Within r²SCAN+rVV10, Zr4CTe5 (space group C2/m) is found to have a mean net atomic charge of Zr from Bader analysis of 1.68 e, a mean net atomic charge of C from Bader analysis of -2.25 e and a mean net atomic charge of Te from Bader analysis of -0.89 e.

Within r2SCAN meta-GGA, rhombohedral SrAlF6 (space group R-3m) is found to have a mean net atomic charge of Sr from Bader analysis of 1.78 e, a mean net atomic charge of Al from Bader analysis of 2.64 e and a mean net atomic charge of F from Bader analysis of -0.74 e.

orthorhombic TbCoO3 was studied in r²SCAN+U, where its mean net atomic charge of Tb from Bader analysis equals 2.20 e, its mean net atomic charge of Co from Bader analysis equals 1.50 e and its mean net atomic charge of O from Bader analysis equals -1.23 e.

Within r²SCAN+rVV10, C9H3Cl4NO2 (space group P212121) is found to have a mean net atomic charge of C from Bader analysis of 0.42 e, a mean net atomic charge of H from Bader analysis of 0.13 e, a mean net atomic charge of O from Bader analysis of -1.14 e, a mean net atomic charge of N from Bader analysis of -1.24 e and a mean net atomic charge of Cl from Bader analysis of -0.17 e.

orthorhombic Y2Mg3Al2 (space group Cmmm) was studied in r2SCAN meta-GGA, where its mean net atomic charge of Y from Bader analysis equals 1.26 e, its mean net atomic charge of Mg from Bader analysis equals 0.06 e and its mean net atomic charge of Al from Bader analysis equals -1.35 e.

tetragonal RbBa2Cr2F11 (space group I4/mmm) was studied in r²SCAN+U, where its mean net atomic charge of Rb from Bader analysis equals 0.94 e, its mean net atomic charge of Ba from Bader analysis equals 1.74 e, its mean net atomic charge of Cr from Bader analysis equals 2.04 e and its mean net atomic charge of F from Bader analysis equals -0.77 e.

tetragonal La2Ir4Ga3Al (space group P-4m2) was studied in r2SCAN meta-GGA, where its mean net atomic charge of La from Bader analysis equals 1.66 e, its mean net atomic charge of Ir from Bader analysis equals -1.60 e, its mean net atomic charge of Ga from Bader analysis equals 0.41 e and its mean net atomic charge of Al from Bader analysis equals 1.83 e.

FeGaAl (space group Pmmm) was studied in r2SCAN meta-GGA, where its mean net atomic charge of Fe from Bader analysis equals -1.29 e, its mean net atomic charge of Ga from Bader analysis equals -0.03 e and its mean net atomic charge of Al from Bader analysis equals 1.32 e.

orthorhombic Hf2Ni2Ga (space group Cmmm) was studied in r2SCAN meta-GGA, where its mean net atomic charge of Hf from Bader analysis equals 1.49 e, its mean net atomic charge of Ni from Bader analysis equals -1.17 e and its mean net atomic charge of Ga from Bader analysis equals -0.65 e.

triclinic AuGeTe (space group P1) was studied in r²SCAN+rVV10, where its mean net atomic charge of Au from Bader analysis equals -0.34 e, its mean net atomic charge of Ge from Bader analysis equals 0.40 e and its mean net atomic charge of Te from Bader analysis equals -0.06 e.

Within r2SCAN meta-GGA, La3RuAg (space group P-1) is found to have a mean net atomic charge of La from Bader analysis of 1.01 e, a mean net atomic charge of Ru from Bader analysis of -1.71 e and a mean net atomic charge of Ag from Bader analysis of -1.33 e.

Within r2SCAN meta-GGA, Hf2Ni2Cu (space group P4/mbm) is found to have a mean net atomic charge of Hf from Bader analysis of 1.57 e, a mean net atomic charge of Ni from Bader analysis of -1.28 e and a mean net atomic charge of Cu from Bader analysis of -0.59 e.